Simulation summary

r2SCAN, from the Fermi surface predicts that Y5Ir2Bi (space group #140) has an average plasma frequency of 2.21 eV.
r2SCAN, from the Fermi surface gives CaNi2B2 (space group #139) an average plasma frequency of 5.26 eV.
r2SCAN, from the Fermi surface gives LaCBr (space group #12) an average plasma frequency of 2.96 eV.
r2SCAN, from the Fermi surface gives NbH (space group Cccm) an average plasma frequency of 5.68 eV.
r2SCAN, from the Fermi surface gives Zr2Rh (space group P6222) an average plasma frequency of 1.76 eV.
r2SCAN+rVV10, from the Fermi surface predicts that Bi2Te3-type In2Te3 has an average plasma frequency of 2.40 eV.
r2SCAN, from the Fermi surface gives Y3Pt4 (space group #148) an average plasma frequency of 2.85 eV.
r2SCAN, from the Fermi surface predicts that YPdGe2 (space group #71) has an average plasma frequency of 3.67 eV.
r2SCAN+rVV10, from the Fermi surface predicts that Nb2CCl2 (space group #164) has an average plasma frequency of 3.38 eV.
PBEsol, from the Fermi surface predicts that CaIr3B4 (space group #176) has an average plasma frequency of 2.40 eV.
r2SCAN, from the Fermi surface predicts that La3URu3 (space group #161) has an average plasma frequency of 1.62 eV.
r2SCAN, from the Fermi surface gives Ca2LaPd (space group #62) an average plasma frequency of 1.75 eV.
r2SCAN, from the Fermi surface predicts that La2CBr (space group #166) has an average plasma frequency of 3.24 eV.
r2SCAN, from the Fermi surface predicts that CsPd3HgS2 (space group #166) has an average plasma frequency of 3.65 eV.
r2SCAN, from the Fermi surface gives CaPd2As2 (space group #139) an average plasma frequency of 4.98 eV.